compound & symmetry & case & theory & result \\
\hline
tetragonal Mg$_{6}$CdZnO$_{8}$ & P4/mmm & conduction electrons & HSE06+SOC & maximum PF/τ at 300 K 2.4 ×10¹⁰ W/(m K² s); maximum PF/τ at 600 K 6.6 ×10¹⁰ W/(m K² s); maximum PF/τ at 900 K 12 ×10¹⁰ W/(m K² s) \\
CsZnScTe3 & Cmcm & - & r2SCAN+rVV10 & computed band gap E$_{g}$ 1.24 eV \\
Tl3CO3F & P63/m & - & GGA-PBEsol & C$_{33}$ 33.11 GPa; C$_{44}$ 1.52 GPa; Hill-averaged Poisson ratio 0.373 \\
orthorhombic LaYNi$_{4}$Si$_{4}$ & Cmmm & - & GGA-PBEsol & V/N 15.2 A^3/atom \\